DFT results

With r²SCAN, we obtain for LaRhPdSn2 (space group P21/m) a Drude plasma energy ħΩ_p of 4.28 eV, a Fermi-surface rms average of vF of 5.32 ×10⁵ m/s, a resistivity–mean free path product (ρλ) of 14.9 ×10⁻¹⁶ Ω m², a min. plasma freq. of 2.87 eV, a maximum plasma frequency of 4.91 eV and a resistivity–mean free path product along the best axis of 11.4 ×10⁻¹⁶ Ω m². Calculations on C on N's site in CdGeN2 (space group I-42d) (in equilibrium with the phases into which the crystal would decompose) with r2SCAN with HSE06 band edges yield a formation energy (EF = Eg/2) of 3.12 eV. Calculations on K3PrTb2Te6 (space group C2/m) with r2SCAN+rVV10 yield a me* of 0.48 m₀. With HSE, we obtain for Hf2TaN3 (hafnium tantalum nitride) (space group C2/m, No. 12) a volume per atom of 11.2 Å³/atom.